Computed values

| Formula | Symmetry | Theory | Remark | Result |
|---|---|---|---|---|
| Hf2Zr4TiVN4 | Imm2 | PBEsol+DMFT | - | electronic heat capacity coefficient γ 14.93 mJ/(mol K²) |
| Ag₄PdRh | #47 | PBEsol+DMFT | - | electronic heat capacity coefficient γ 13.008 mJ/(mol K²) |
| a-(SiO₂)₀.₇₇₂(CaO)₀.₁₆₉(Al₂O₃)₀.₀₅₈ | - | r2SCAN+rVV10 | a learned potential made the glass | vibrational entropy at 300 K 1.82 k_B per atom; zero-point energy 97.7 meV/atom |
| Pb3Cu2O5 | Immm | PBEsol+DMFT | - | electronic heat capacity coefficient γ 7.60 mJ/(mol K²) |